Simulation summary

Sr3Rh7Cu2 (R-3m), at 2.5 gigapascals; HSE06; theoretical energy band gap 0.0 eV
scandium aluminate perovskite (Pnma); DD-RSH-CAM; theoretical energy band gap 8.2 eV
NiMo2O7 (Pc); r2SCAN+U+rVV10; theoretical energy band gap 2.2 eV
Sc2Ir4SnGe (P4/mmm), 1 + 1 superlattice; BEEF-vdW; theoretical energy band gap 0.0 eV
Rb2AsCl5 (I4mm), lattice parameters set to Rb2AsBr5 values; PBEsol+D3(BJ); theoretical energy band gap 3.3 eV
NiGeO3 (C2/m); r2SCAN+U; theoretical energy band gap 2.2 eV
AgZn2WO6 (P21/c); HSE06; theoretical energy band gap 1.5 eV
TaMoAu2 (Cmmm), lattice parameters set to TaMoIr2 values; optB88-vdW; theoretical energy band gap 0.0 eV
Ti3TaCo4Al4 (Pmm2), (001) in-plane biaxial strain of +1%; PBEsol; theoretical energy band gap 0.0 eV
Li4BeO3 (Cc); HSE06; theoretical energy band gap 6.3 eV
C4H4N2NiO10V4 (Cmcm); HSE06; theoretical energy band gap 1.6 eV
BeSi(AsO4)2 (P-4); HSE06; theoretical energy band gap 6.3 eV
AuCu2SbS4 (I-42m), +2% uniaxial strain along [001], other dimensions held; PBEsol; theoretical energy band gap 0.0 eV
CaO2 (C2/c); HSE06; theoretical energy band gap 5.2 eV
CaAl0.4Ga3.6O7 (C2/c), random substitutional alloy; HSE06; theoretical energy band gap 4.6 eV
NbTa (Cmmm); HSE06; theoretical energy band gap 0.0 eV
MgLa2Y (P4mm), (001) in-plane biaxial strain of +0.8%; SCAN; theoretical energy band gap 0.0 eV
CuScHfS4 (Imma); HSE06; theoretical energy band gap 0.9 eV
Y3ScO6 (R-3); HSE06; theoretical energy band gap 6.3 eV
SrAl2Ge2O8 (P-3); r2SCAN; theoretical energy band gap 4.6 eV
carbon dioxide (R-3c); HISS; theoretical energy band gap 9.5 eV
InAl3Sb4 (Pmm2); HISS; theoretical energy band gap 1.8 eV
RbNiCrCl6 (P312); r2SCAN+U+rVV10; theoretical energy band gap 2.9 eV
Be4SiO6 (C222); HSE06; theoretical energy band gap 8.5 eV
InSbS3 (Pnma); HSE06; theoretical energy band gap 2.1 eV
Ba2SrCaS4 (Cmmm); PBEsol; theoretical energy band gap 2.0 eV
Hf5In2, (100) thin film, approx. thickness: 13 Å, orientation: {211} (parent cubic basis), substitution: Nb for outermost Hf; HSE06; theoretical energy band gap 0.0 eV
rock-salt GaAs (Fm-3m); LDA; theoretical energy band gap 0.0 eV [experiment: GaAs (F-43m): band gap 1.42 eV (300 K, bulk)]
Y3CoGa3Si2 (P-62m); r2SCAN; theoretical energy band gap 0.0 eV
SrLaCoO4 (I4mm); HSE06; theoretical energy band gap 2.7 eV
CV2, (110) thin film, thickness ~7 Å, Mo replacing the outermost V atoms; HSE06; theoretical energy band gap 0.0 eV
RuPtO4 (Cmmm); WC; theoretical energy band gap 0.0 eV